When Li4Al3Ge3O12Br (P-43n) is calculated with DFT (r2SCAN), the number of electrons in occupied 3p states per Al atom is 0.7, the mean energy of the filled aluminum 3p states measured from the valence band edge is -3.41 eV, the number of electrons in occupied 4s states per Ge atom is 0.5, the mean energy of the filled germanium 4s states measured from the valence band edge is -7.20 eV, the number of electrons in occupied 4p states per Ge atom is 1.0 and the mean energy of the filled germanium 4p states measured from the valence band edge is -4.18 eV. When Bi4CoFe3O12 (P1) is calculated with r²SCAN+U, the number of electrons in occupied 6s states per Bi atom is 1.7, the mean energy of the filled bismuth 6s states measured from the valence band edge is -8.38 eV, the number of electrons in occupied 6p states per Bi atom is 1.4, the mean energy of the filled bismuth 6p states measured from the valence band edge is -3.47 eV, the number of electrons in occupied 3d states per Co atom is 6.9 and the mean energy of the filled cobalt 3d states measured from the valence band edge is -4.16 eV. When Y2Co3Ge5 (Ibam) is calculated with DFT (r2SCAN), the number of electrons in occupied 4d states per Y atom is 2.2, the occupied Y 4d band center relative to the Fermi level is -2.97 eV, the number of electrons in occupied 3d states per Co atom is 8.0, the occupied Co 3d band center relative to the Fermi level is -1.73 eV, the number of electrons in occupied 4s states per Ge atom is 1.4 and the occupied Ge 4s band center relative to the Fermi level is -9.05 eV. We ran r²SCAN+U on Rb2GaNp3O12 (C2/m) and found that its number of electrons in occupied 6d states per Np atom is 1.7, its mean energy of the filled neptunium 6d states measured from the valence band edge is -3.22 eV, its number of electrons in occupied 5f states per Np atom is 3.5, its mean energy of the filled neptunium 5f states measured from the valence band edge is -1.64 eV, its number of electrons in occupied 2p states per O atom is 4.5 and its mean energy of the filled oxygen 2p states measured from the valence band edge is -2.17 eV. We ran r²SCAN+rVV10 on Cs2H2Po (C2/c) and found that its number of electrons in occupied 5p states per Cs atom is 6.0, its mean energy of the filled cesium 5p states measured from the valence band edge is -8.71 eV, its number of electrons in occupied 1s states per H atom is 1.0, its mean energy of the filled hydrogen 1s states measured from the valence band edge is -7.33 eV, its number of electrons in occupied 6p states per Po atom is 5.4 and its mean energy of the filled polonium 6p states measured from the valence band edge is -0.28 eV. When C10H8N2O6V2Zn (P-1) is calculated with r²SCAN+rVV10, the number of electrons in occupied 3d states per V atom is 2.9, the mean energy of the filled vanadium 3d states measured from the valence band edge is -3.47 eV, the number of electrons in occupied 2p states per C atom is 2.8, the mean energy of the filled carbon 2p states measured from the valence band edge is -4.71 eV, the number of electrons in occupied 2p states per O atom is 4.8 and the mean energy of the filled oxygen 2p states measured from the valence band edge is -2.54 eV. We ran r²SCAN+rVV10 on TiP2Se6 (R3) and found that its number of electrons in occupied 3d states per Ti atom is 2.6, its mean energy of the filled titanium 3d states measured from the valence band edge is -2.07 eV, its number of electrons in occupied 3p states per P atom is 3.0, its number of electrons in occupied 4p states per Se atom is 4.4 and its mean energy of the filled selenium 4p states measured from the valence band edge is -2.23 eV. We ran DFT (r2SCAN) on Ba2MgAg6Zn (C2/m) and found that its number of electrons in occupied 5p states per Ba atom is 6.0, its occupied Ba 5p band center relative to the Fermi level is -14.26 eV, its number of electrons in occupied 4d states per Ag atom is 9.9, its occupied Ag 4d band center relative to the Fermi level is -4.93 eV, its number of electrons in occupied 3d states per Zn atom is 10 and its occupied Zn 3d band center relative to the Fermi level is -7.46 eV. When CsNaNpCl6 (P-31c) is calculated with r²SCAN+U, the number of electrons in occupied 5p states per Cs atom is 6.0, the mean energy of the filled cesium 5p states measured from the valence band edge is -6.17 eV, the number of electrons in occupied 6d states per Np atom is 2.1, the number of electrons in occupied 5f states per Np atom is 3.8, the mean energy of the filled neptunium 5f states measured from the valence band edge is -0.69 eV and the number of electrons in occupied 3p states per Cl atom is 5.5. When Cs2ZrO3 (Cmcm) is calculated with DFT (r2SCAN), the number of electrons in occupied 5p states per Cs atom is 5.9, the mean energy of the filled cesium 5p states measured from the valence band edge is -7.26 eV, the number of electrons in occupied 4d states per Zr atom is 2.0, the mean energy of the filled zirconium 4d states measured from the valence band edge is -1.90 eV, the number of electrons in occupied 2p states per O atom is 5.1 and the mean energy of the filled oxygen 2p states measured from the valence band edge is -1.09 eV. When NbFe6Ge6 (P6/mmm) is calculated with DFT (r2SCAN), the number of electrons in occupied 4d states per Nb atom is 4.5, the occupied Nb 4d band center relative to the Fermi level is -2.64 eV, the number of electrons in occupied 3d states per Fe atom is 6.8, the occupied Fe 3d band center relative to the Fermi level is -3.19 eV, the number of electrons in occupied 4s states per Ge atom is 1.4 and the occupied Ge 4s band center relative to the Fermi level is -9.64 eV. We ran r²SCAN+rVV10 on C9H14O2 (P2_1) and found that its number of electrons in occupied 2p states per C atom is 2.8, its mean energy of the filled carbon 2p states measured from the valence band edge is -4.47 eV, its number of electrons in occupied 1s states per H atom is 0.7, its mean energy of the filled hydrogen 1s states measured from the valence band edge is -4.85 eV, its number of electrons in occupied 2p states per O atom is 4.7 and its mean energy of the filled oxygen 2p states measured from the valence band edge is -3.74 eV.